scandium monosulfide (100) (Fm-3m)/La3TaO7(001) (Cmcm) junction
functional: r2SCAN+rVV10
shortest distance across: 2.00 Å
interface dipole: 0.41 eV

Pm-3m LiTl(100) on P21/c ZrO2(11-1)
functional: r2SCAN+rVV10
shortest distance across: 1.87 Å
interface dipole: -0.273 eV

P63/mmc NiSb(0001) on Fm-3m Au(111), fit 2
functional: r2SCAN+rVV10
shortest distance across: 2.42 Å
contact potential: -0.748 eV

tungsten monoboride (001) (I4_1/amd)/tellurium dioxide (101) (P4_12_12) junction
functional: r2SCAN+rVV10
shortest distance across: 1.43 Å
interface dipole: 0.0961 eV

Fm-3m NbN(100) on P6222 CrSi2(10-10)
functional: r2SCAN+rVV10
shortest distance across: 2.03 Å

CsCuO(100) (Cmcm)/silicon carbide (100) (F-43m) junction
functional: r2SCAN+rVV10
shortest distance across: 1.62 Å

yttrium pyrogermanate (100) (P4_32_12)/SrIn2P2(0001) (P6_3/mmc) junction
functional: r2SCAN+rVV10
shortest distance across: 2.04 Å

niobium diboride (10-11) (P6/mmm)/lanthanum oxychloride (001) (P4/nmm) junction
functional: r2SCAN+rVV10
shortest distance across: 2.70 Å
interface dipole: 0.57 eV

F-43m BeTe(100) on I-42d ZnSnAs2(100), fit 3
functional: r2SCAN+rVV10
shortest distance across: 2.26 Å

nickel subsulfide (10-11) (R32)/potassium magnesium hydride (100) (Pm-3m) junction
functional: r2SCAN+rVV10
shortest distance across: 1.56 Å

aluminum(100) (Fm-3m)/strontium zirconate (001) (Pnma) junction, fit 4
functional: r2SCAN+rVV10
shortest distance across: 1.81 Å
interface dipole: 2.05 eV

Fm-3m HfO2(110) on P6222 CrSi2(10-10)
functional: r2SCAN+rVV10
shortest distance across: 1.74 Å

cobalt distannide (110) (I4/mcm)/K2Pt(111) (Fm-3m) junction
functional: r2SCAN+rVV10
shortest distance across: 2.57 Å
interface dipole: 2.87 eV

lutetium monosulfide (100) (Fm-3m)/VFeSb(100) (F-43m) junction
functional: r2SCAN+rVV10
shortest distance across: 2.36 Å
interface dipole: -1.31 eV

CuAu3(110) (Pm-3m)/cadmium sulfide (110) (F-43m) junction
functional: r2SCAN+rVV10
shortest distance across: 2.19 Å
interface dipole: -0.65 eV

aluminum(110) (Fm-3m)/gallium nitride (110) (F-43m) junction
functional: r2SCAN+rVV10
shortest distance across: 1.86 Å
interface dipole: -0.336 eV

Ni3Sn4(001) (C2/m)/palladium diselenide (001) (Pbca) junction
functional: r2SCAN+rVV10
shortest distance across: 2.33 Å
interface dipole: -0.289 eV

BaNbO3(100) (Pm-3m)/lead sulfide (100) (Fm-3m) junction
functional: r2SCAN+rVV10
shortest distance across: 2.59 Å

niobium diantimonide (001) (C2/m)/CaPdF6(01-12) (R-3) junction
functional: r2SCAN+rVV10
shortest distance across: 1.95 Å
interface dipole: -3.79 eV

platinum silicide (100) (Pnma)/Sr2In2O5(100) (Ima2) junction
functional: r2SCAN+rVV10
shortest distance across: 1.61 Å
interface dipole: 1.51 eV

SiC2N4(111) (Pn-3m)/tungsten disulfide (0001) (P6_3/mmc) junction
functional: r2SCAN+rVV10
shortest distance across: 2.36 Å

cobalt(0001) (P6_3/mmc)/lead selenide (111) (Fm-3m) junction
functional: r2SCAN+rVV10
shortest distance across: 2.70 Å

cadmium tin arsenide (100) (I-42d)/magnesium germanium arsenide (001) (I-42d) junction
functional: r2SCAN+rVV10
shortest distance across: 2.38 Å

tantalum(110) (Im-3m)/bismuth indate (100) (Pna2_1) junction
functional: r2SCAN+rVV10
shortest distance across: 1.98 Å
interface dipole: -0.188 eV